First-principles data

Calculations on tetragonal GeSc$_{2}$Te$_{4}$ (No. 119) with DFT-PBEsol (remark: doubtful: the gap is so narrow that the bands may be crossed or inverted) yield a calculated bandgap of 0.07 eV. Calculations on the (100) surface of Y2HfIr3 (P4/mmm) (ending in half a plane of Ir over Y2Hf) with DFT (r2SCAN) yield a workfunction of 3.79 eV. Calculations on a Li monovacancy in tetragonal NaLi$_{3}$SiO$_{4}$ (No. 88) (16f lattice site located at 0.0, 0.39, 0.32) with r2SCAN with HSE06 band edges (remark: further charges may be stable) yield a no. of unpaired e⁻ (charge 0) of 1 and a no. of unpaired e⁻ (charge -1) of 0.00. Calculations on hexagonal Ca-Pd-Pt compound CaPd$_{2}$Pt$_{3}$ (No. 191) with DFT (r2SCAN) yield a density of states at the Fermi level of 0.58 per eV per atom. Calculations on a vacancy in trigonal selenium (No. 152) with r2SCAN+rVV10 with HSE06 band edges (remark: From another starting structure this defect rearranged the whole cell, so a lower form exists, its energies are upper limits, and its levels may be wrong) yield a charge-state transition level (+/0) referenced to the VBM of 0.21 eV, a charge-state transition level (+/0) under the CBM of 1.36 eV, a charge-state transition level (0/-) referenced to the VBM of 0.51 eV, a charge-state transition level (0/-) under the CBM of 1.06 eV, a charge-state transition level (-/2-) referenced to the VBM of 1.04 eV and a charge-state transition level (-/2-) under the CBM of 0.53 eV. With r2SCAN+rVV10 with HSE06 band edges, we obtain for rhombohedral B$_{6}$As (01-12) on top of cubic SrTiO$_{3}$ (110) a valence band offset E$_{v}$(B$_{6}$As) − E$_{v}$(SrTiO$_{3}$) of 1.83 eV and a conduction band offset E$_{c}$(B$_{6}$As) − E$_{c}$(SrTiO$_{3}$) of 1.89 eV. Calculations on tetragonal BaMg$_{2}$P$_{2}$ (barium magnesium phosphide) (No. 139) with hybrid DFT (HSE06) yield a calculated bandgap of 1.31 eV. Calculations on orthorhombic Sr$_{3}$In$_{2}$GeSi (No. 44) with DFT (r2SCAN) yield an average Bader volume per Sr atom of 22.1 Å^3, an average Bader volume per In atom of 32.8 Å^3, an average Bader volume per Ge atom of 40.7 Å^3 and an average Bader volume per Si atom of 40.2 Å^3. With DFT (r2SCAN), we obtain for tetragonal La-Mg-Ag compound LaMg$_{2}$Ag$_{3}$ (No. 123) a shortest Mg–Ag distance of 2.84 Å and a shortest La–Ag distance of 3.32 Å. With DFT (r2SCAN), we obtain for Zr3TiC2Se2 (P3m1) a spectral width of the hyperbolic regime of 0.00 eV and a mean imaginary part of the interband dielectric function from 800 to 2500 nm of 32. Calculations on rock-salt HoN (100)/layered LiNbO$_{2}$ (0001) with r2SCAN+rVV10 yield a work of separation (WoS) of 1.34 J m-2, a shortest film–substrate distance of 1.88 Å and an interfacial dipole energy of 1.40 eV. With DFT (r2SCAN), we obtain for hexagonal Er$_{12}$Re$_{5}$C$_{15}$ (erbium rhenium carbide) (No. 189) a density of states at the Fermi level of 0.19 per eV per atom. Calculations on CsZn2BO3Cl2 (R32) with SevenNet-0 (machine-learned potential) yield a lowest zone-center optical phonon frequency (negative if imaginary) of 32.16 cm-1. Calculations on Hf at the Y position in xenotime yttrium phosphate with r2SCAN with HSE06 band edges yield an E$_{ZPL}$ (hole capture, initial charge 0) of 5.95 eV. With DFT (r2SCAN), we obtain for Z-phase CrNbN an average phonon frequency of the Cr atoms of 255 cm-1, an average phonon frequency of the Nb atoms of 206 cm-1 and an average phonon frequency of the N atoms of 545 cm-1. With r2SCAN+rVV10, we obtain for tetragonal In-Ga-Bi compound In$_{2}$GaBi (No. 123) a worst-axis ρ$_{0λ}$ of 12.5 ×10⁻¹⁶ Ω m². Calculations on monoclinic La$_{6}$ZnSe$_{5}$ (lanthanum zinc selenide) (No. 12) with r2SCAN+rVV10 yield a shortest La–Zn distance of 3.04 Å and a shortest La–Se distance of 3.05 Å. Calculations on monoclinic ordered Mg$_{0.5}$Zn$_{0.5}$VO$_{3}$ (No. 8) with r2SCAN+U yield an incompressibility of 101 GPa. With hybrid DFT (HSE06), we obtain for F on N's site next to Si on Ga's site in wurtzite GaN (P63mc) a metastable charge-state transition level (3+/2+) referenced to the VBM of 2.23 eV, a metastable charge-state transition level (3+/2+) under the CBM of 0.96 eV, a metastable charge-state transition level (2+/+) referenced to the VBM of 1.89 eV and a metastable charge-state transition level (2+/+) under the CBM of 1.31 eV. With r2SCAN + spin-orbit coupling, we obtain for tetragonal ordered CdTe$_{0.5}$S$_{0.5}$ (No. 115) (remark: The undoped crystal's own electrons and holes change the coefficient by 10 μV/K or more up to 10¹⁸ per cm³ at 900 K, and the second set's often at heavier doping and lower temperature too. Those values hang on the gap, and on giving electrons and holes the same relaxation time. r2SCAN usually makes a gap too narrow. HSE06 gives these bands a gap of 1.15 eV) a Seebeck coefficient S of the undoped material at 600 K of -442 uV/K and a Seebeck coefficient S of the undoped material at 900 K of -304 uV/K. With DFT (r2SCAN), we obtain for hexagonal ordered SrMgGe$_{0.5}$Si$_{0.5}$ (No. 187) a conduction-band effective mass of 0.22 m₀. Calculations on CrB-type yttrium monosilicide (No. 63) with rSCAN yield an average DOS within approximately ±0.2 eV of the Fermi level of 0.486 states/eV per atom and an average band velocity magnitude at E$_{F}$ of 4.672 10⁵ m/s. Calculations on orthorhombic CuTaS$_{3}$ (copper tantalum sulfide) (No. 62) (absolute temperature 300 K) with DFT (r2SCAN) yield a median speed of heat-carrying phonons along the lowest-κ direction of 1.6 km s⁻¹ and a τ$_{median}$ of heat carriers along the axis of smallest κ of 57 ps. Calculations on Ba2CdUO6 (Fm-3m) with r2SCAN shifted to the HSE06 gap + spin-orbit coupling yield a static refractive index n(0) of 2.00, an ε$_{inf}$ of 4.01, an index of refraction at 589 nm of 2.05, a V-number of 33, an energy at which direct absorption first reaches 1 per micrometre of 4.41 eV and a calculated excess of the optical onset over the energy gap of 1.08 eV.